Simulation summary

## R-3 ZnGeO3(0001) grown on P63/mmc MoS2(0001)
r²SCAN+rVV10 with HSE06 band edges results
valence band lineup (ZnGeO3 measured from MoS2): -1.16 eV
conduction band lineup (ZnGeO3 measured from MoS2): 1.86 eV

## P63/mmc MoTe2(0001) grown on P21/m V2O5(001)
r²SCAN+rVV10 with HSE06 band edges results
valence band lineup (MoTe2 measured from V2O5): 2.15 eV
conduction band lineup (MoTe2 measured from V2O5): 0.53 eV

## P42/mnm MgF2(100) grown on R-3m NiCl2(0001)
r²SCAN+rVV10 with HSE06 band edges results
valence band lineup (MgF2 measured from NiCl2): -3.39 eV
conduction band lineup (MgF2 measured from NiCl2): 2.01 eV

## F-43m CdS(110) grown on I-42d CuInSe2(101), fit 2
r²SCAN+rVV10 with HSE06 band edges results
valence band lineup (CdS measured from CuInSe2): -0.988 eV
conduction band lineup (CdS measured from CuInSe2): 0.381 eV
experiment: the interface of CdS with CuInSe2: conduction band offset = 0.31 eV (in size, (001) face, CdS on decapped CuInSe2(001), photoemission); the interface of CdS with CuInSe2 (chalcopyrite): valence band offset = 0.8 eV (in size, single crystal, (011) face, 298 K, CdS deposited at room temperature, non-reactive interface, photoelectron spectroscopy)

## P-4m2 AlInAs2(001) [zincblende (100)] grown on F-43m InP(100), fit 2
r²SCAN+rVV10 with HSE06 band edges results
remark: not checked against measurements
valence band lineup (AlInAs2 measured from InP): 0.23 eV
conduction band lineup (AlInAs2 measured from InP): 0.24 eV

## Fm-3m PbTe(100) grown on Fmmm Rb2P3(001)
r²SCAN+rVV10 with HSE06 band edges results
valence band lineup (PbTe measured from Rb2P3): -1.14 eV
conduction band lineup (PbTe measured from Rb2P3): -2.11 eV

## F-43m CdTe(110) grown on P-3m1 HfS2(0001)
r²SCAN+rVV10 with HSE06 band edges results
valence band lineup (CdTe measured from HfS2): 1.29 eV
conduction band lineup (CdTe measured from HfS2): 0.736 eV

## P-4m2 AlGaAs2(100) [zincblende (110)] grown on F-43m AlAs(110)
r²SCAN+rVV10 with dielectric-dependent hybrid r²SCAN band edges results
remark: not checked against measurements
valence band lineup (AlGaAs2 measured from AlAs): 0.35 eV
conduction band lineup (AlGaAs2 measured from AlAs): -0.03 eV

## Fm-3m PbTe(110) on R-3m CaCN2(01-12)
r²SCAN+rVV10 with HSE06 band edges results
valence band lineup (PbTe measured from CaCN2): 1.22 eV
conduction band lineup (PbTe measured from CaCN2): -3.25 eV

## Pm-3m LaAlO3(110) grown on F-43m GaP(110)
r²SCAN+rVV10 with HSE06 band edges results
valence band lineup (LaAlO3 measured from GaP): -3.41 eV
conduction band lineup (LaAlO3 measured from GaP): -0.75 eV

## Fm-3m KBr(110) on Fddd Sc2S3(001)
r²SCAN+rVV10 with HSE06 band edges results
valence band lineup (KBr measured from Sc2S3): -2.02 eV
conduction band lineup (KBr measured from Sc2S3): 1.57 eV

## I4/mmm Bi2O2Se(112) grown on I41/a SrAu2O4(101)
r²SCAN+rVV10 with HSE06 band edges results
valence band lineup (Bi2O2Se measured from SrAu2O4): 1.21 eV

## R-3m NaInSe2(10-14) on P63/mmc TlInS2(10-12)
r²SCAN+rVV10 with HSE06 band edges results
valence band lineup (NaInSe2 measured from TlInS2): -0.47 eV
conduction band lineup (NaInSe2 measured from TlInS2): 0.53 eV

## Pm-3m SrTiO3(110) grown on P-4m2 InGaP2(100) [zincblende (110)]
r²SCAN+rVV10 with HSE06 band edges results
valence band lineup (SrTiO3 measured from InGaP2): -3.09 eV
conduction band lineup (SrTiO3 measured from InGaP2): -1.53 eV

## F-43m ZnS(111)A grown on P-3m1 ZrSe2(0001)
r²SCAN+rVV10 with HSE06 band edges results
valence band lineup (ZnS measured from ZrSe2): 0.139 eV
conduction band lineup (ZnS measured from ZrSe2): 2.70 eV

## I-42m Cu2HgSiTe4(001) on Pnma Sb2Se3(100)
r²SCAN+rVV10 with HSE06 band edges results
valence band lineup (Cu2HgSiTe4 measured from Sb2Se3): 1.01 eV
conduction band lineup (Cu2HgSiTe4 measured from Sb2Se3): 0.36 eV

## Fm-3m Rb2Se(110) grown on P-4m2 AlInAs2(112) [zincblende (110)]
r²SCAN+rVV10 with HSE06 band edges results
valence band lineup (Rb2Se measured from AlInAs2): -1.32 eV
conduction band lineup (Rb2Se measured from AlInAs2): -0.08 eV

## Pca21 ZrO2(110) grown on F-43m InAs(110)
r²SCAN+rVV10 with HSE06 band edges results
valence band lineup (ZrO2 measured from InAs): -3.44 eV
conduction band lineup (ZrO2 measured from InAs): 1.77 eV

## P4/nmm SmSF(001) grown on Fm-3m K2S(111)
r²SCAN+rVV10 with HSE06 band edges results
remark: 4f levels left out
valence band lineup (SmSF measured from K2S): -1.73 eV
conduction band lineup (SmSF measured from K2S): -3.04 eV

## F-43m SiC(111)B grown on F-43m BP(111)A, fit 3
r²SCAN+rVV10 with HSE06 band edges results
remark: not checked against measurements
valence band lineup (SiC measured from BP): -1.84 eV
conduction band lineup (SiC measured from BP): -1.57 eV

## Fm-3m CrN(100) grown on I4/mmm Ba3In2O6(001)
r²SCAN+rVV10 with HSE06 band edges results
valence band lineup (CrN measured from Ba3In2O6): 1.20 eV
conduction band lineup (CrN measured from Ba3In2O6): 0.699 eV

## Fm-3m Rb2Se(111) grown on Pbca HfO2(011)
r²SCAN+rVV10 with HSE06 band edges results
valence band lineup (Rb2Se measured from HfO2): 2.04 eV
conduction band lineup (Rb2Se measured from HfO2): -1.34 eV

## Pmc21 AlGaN2(010) [wurtzite (10-10)] grown on R-3m AgInO2(01-12)
r²SCAN+rVV10 with HSE06 band edges results
valence band lineup (AlGaN2 measured from AgInO2): -0.69 eV
conduction band lineup (AlGaN2 measured from AgInO2): 2.08 eV

## I-42d AgAlSe2(101) grown on P42/mnm TiO2(110)
r²SCAN+rVV10 with HSE06 band edges results
valence band lineup (AgAlSe2 measured from TiO2): 2.71 eV
conduction band lineup (AgAlSe2 measured from TiO2): 1.65 eV